{"compound": "Tl₃PS₄", "space_group": "Pnma", "method": "r2SCAN+rVV10", "calculated band gap [eV]": 2.20, "experiment": "band gap 2.2 eV (from P K emission and absorption edges, error 0.3 eV, X-ray emission and absorption)"}
{"compound": "Si₂O(O₂)₃", "space_group": "R3̄m", "method": "DFT-HSE06", "calculated band gap [eV]": 4.63}
{"compound": "HfV₂Rh₉", "space_group": "P3̄m1", "method": "r2SCAN-L", "calculated band gap [eV]": 0.00}
{"compound": "Zn₂Ge", "space_group": "Fm3̄m", "system": "with the lattice vectors of Zn₂Si", "method": "DFT-HSE06", "calculated band gap [eV]": 0.00}